DFT results

Ti5NbRh2 (space group I4/mmm) was studied in r2SCAN, where its states at the Fermi level per eV per atom of its element (Ti 3d) equals 0.72, its states at the Fermi level per eV per atom of its element (Nb 4d) equals 0.98 and its states at the Fermi level per eV per atom of its element (Rh 4d) equals 0.23.
NiRhBO₅ (space group P1̄) was studied in r²SCAN+U, where its states at the Fermi level per eV per atom of its element (Ni 3d) equals 0.16, its states at the Fermi level per eV per atom of its element (Rh 4d) equals 0.64, its states at the Fermi level per eV per atom of its element (B 2p) equals 0.009 and its states at the Fermi level per eV per atom of its element (O 2p) equals 0.23.
Sc₃Hf₂N₄ (space group C2/m) was studied in r2SCAN, where its states at the Fermi level per eV per atom of its element (Sc 3d) equals 0.35, its states at the Fermi level per eV per atom of its element (Hf 5d) equals 0.66 and its states at the Fermi level per eV per atom of its element (N 2p) equals 0.066.
Ag₄Cu₂F₉ (space group C2/c) was studied in r²SCAN+U, where its states at the Fermi level per eV per atom of its element (Ag 4d) equals 0.86, its states at the Fermi level per eV per atom of its element (Cu 3d) equals 0.066 and its states at the Fermi level per eV per atom of its element (F 2p) equals 0.15.
Cu₄Sb (space group I4/m) was studied in r2SCAN, where its states at the Fermi level per eV per atom of its element (Cu 3d) equals 0.083, its states at the Fermi level per eV per atom of its element (Sb 5s) equals 0.083 and its states at the Fermi level per eV per atom of its element (Sb 5p) equals 0.41.
YSc2MgIn4 (space group R-3m) was studied in r2SCAN, where its states at the Fermi level per eV per atom of its element (Y 4d) equals 0.72, its states at the Fermi level per eV per atom of its element (Sc 3d) equals 0.98, its states at the Fermi level per eV per atom of its element (In 5s) equals 0.065 and its states at the Fermi level per eV per atom of its element (In 5p) equals 0.27.
Within r2SCAN, La₂Ni₄GeP₃ (space group P4mm) is found to have a states at the Fermi level per eV per atom of its element (La 5d) of 0.46, a states at the Fermi level per eV per atom of its element (La 4f) of 0.092, a states at the Fermi level per eV per atom of its element (Ni 3d) of 0.52, a states at the Fermi level per eV per atom of its element (Ge 4s) of 0.036, a states at the Fermi level per eV per atom of its element (Ge 4p) of 0.33 and a states at the Fermi level per eV per atom of its element (P 3p) of 0.22.
Within r²SCAN+rVV10, CsAg₂ZrCl₈ (space group P1̄) is found to have a states at the Fermi level per eV per atom of its element (Ag 4d) of 0.52, a states at the Fermi level per eV per atom of its element (Zr 4d) of 0.023 and a states at the Fermi level per eV per atom of its element (Cl 3p) of 0.24.
RbCuScSe₃ (space group Cmcm) was studied in r²SCAN+rVV10, where its states at the Fermi level per eV per atom of its element (Cu 3d) equals 0.86, its states at the Fermi level per eV per atom of its element (Sc 3d) equals 0.15 and its states at the Fermi level per eV per atom of its element (Se 4p) equals 0.82.
Mg₃Pt₂Ga (space group Ibam) was studied in r2SCAN, where its states at the Fermi level per eV per atom of its element (Pt 5d) equals 0.22, its states at the Fermi level per eV per atom of its element (Ga 4s) equals 0.098 and its states at the Fermi level per eV per atom of its element (Ga 4p) equals 0.59.
Within r2SCAN, PdInGa₄ (space group I4/mcm) is found to have a states at the Fermi level per eV per atom of its element (Pd 4d) of 0.12, a states at the Fermi level per eV per atom of its element (In 5s) of 0.067, a states at the Fermi level per eV per atom of its element (In 5p) of 0.13, a states at the Fermi level per eV per atom of its element (Ga 4s) of 0.073 and a states at the Fermi level per eV per atom of its element (Ga 4p) of 0.22.
La₃MgIn₁₂ (space group P4/mmm) was studied in r2SCAN, where its states at the Fermi level per eV per atom of its element (La 5d) equals 0.54, its states at the Fermi level per eV per atom of its element (La 4f) equals 0.13, its states at the Fermi level per eV per atom of its element (In 5s) equals 0.096 and its states at the Fermi level per eV per atom of its element (In 5p) equals 0.29.
Y₃Mg₃Pd₂Al (space group P6̄2m) was studied in r2SCAN, where its states at the Fermi level per eV per atom of its element (Y 4d) equals 1.16, its states at the Fermi level per eV per atom of its element (Pd 4d) equals 0.16 and its states at the Fermi level per eV per atom of its element (Al 3p) equals 0.87.
InGa₂ (space group P6₃/mmc) was studied in r2SCAN, where its states at the Fermi level per eV per atom of its element (In 5s) equals 0.14, its states at the Fermi level per eV per atom of its element (In 5p) equals 0.24, its states at the Fermi level per eV per atom of its element (Ga 4s) equals 0.10 and its states at the Fermi level per eV per atom of its element (Ga 4p) equals 0.29.
Co₂Mn₃Cr₃O₁₆ (space group Cm) was studied in r²SCAN+U, where its states at the Fermi level per eV per atom of its element (Co 3d) equals 0.19, its states at the Fermi level per eV per atom of its element (Mn 3d) equals 0.066, its states at the Fermi level per eV per atom of its element (Cr 3d) equals 0.84 and its states at the Fermi level per eV per atom of its element (O 2p) equals 0.21.
Within r2SCAN, La₄RuRh (space group P2₁/c) is found to have a states at the Fermi level per eV per atom of its element (La 5d) of 0.73, a states at the Fermi level per eV per atom of its element (La 4f) of 0.067, a states at the Fermi level per eV per atom of its element (Ru 4d) of 0.16 and a states at the Fermi level per eV per atom of its element (Rh 4d) of 0.11.
TaRh₅In₄ (space group P4/mmm) was studied in r2SCAN, where its states at the Fermi level per eV per atom of its element (Ta 5d) equals 1.51, its states at the Fermi level per eV per atom of its element (Rh 4d) equals 0.51, its states at the Fermi level per eV per atom of its element (In 5s) equals 0.025 and its states at the Fermi level per eV per atom of its element (In 5p) equals 0.15.
Within r2SCAN, BaRh₂Si₂ (space group Fddd) is found to have a states at the Fermi level per eV per atom of its element (Ba 5d) of 0.52, a states at the Fermi level per eV per atom of its element (Rh 4d) of 0.55 and a states at the Fermi level per eV per atom of its element (Si 3p) of 0.38.
Within r²SCAN+U+rVV10, Cs₂MoI₅Br (space group I4mm) is found to have a states at the Fermi level per eV per atom of its element (Mo 4d) of 0.32, a states at the Fermi level per eV per atom of its element (I 5p) of 0.59 and a states at the Fermi level per eV per atom of its element (Br 4p) of 0.010.
Within r2SCAN, Ni3RhGa4 (space group I4/mmm) is found to have a states at the Fermi level per eV per atom of its element (Ni 3d) of 0.60, a states at the Fermi level per eV per atom of its element (Rh 4d) of 0.56, a states at the Fermi level per eV per atom of its element (Ga 4s) of 0.046 and a states at the Fermi level per eV per atom of its element (Ga 4p) of 0.23.
Within r2SCAN, La₃RhZn (space group C2/m) is found to have a states at the Fermi level per eV per atom of its element (La 5d) of 0.80, a states at the Fermi level per eV per atom of its element (La 4f) of 0.097, a states at the Fermi level per eV per atom of its element (Rh 4d) of 0.20 and a states at the Fermi level per eV per atom of its element (Zn 3d) of 0.012.
Sr3SbO6 (space group R-3) was studied in r2SCAN, where its states at the Fermi level per eV per atom of its element (Sr 4d) equals 0.070, its states at the Fermi level per eV per atom of its element (Sb 5s) equals 0.001, its states at the Fermi level per eV per atom of its element (Sb 5p) equals 0.002 and its states at the Fermi level per eV per atom of its element (O 2p) equals 1.13.
Ca₆CuAg₃ (space group P2₁/m) was studied in r2SCAN, where its states at the Fermi level per eV per atom of its element (Ca 3d) equals 0.57, its states at the Fermi level per eV per atom of its element (Cu 3d) equals 0.052 and its states at the Fermi level per eV per atom of its element (Ag 4d) equals 0.025.
Within r2SCAN, Y₂SiSe (space group C2/c) is found to have a states at the Fermi level per eV per atom of its element (Y 4d) of 0.14, a states at the Fermi level per eV per atom of its element (Si 3p) of 0.21 and a states at the Fermi level per eV per atom of its element (Se 4p) of 0.044.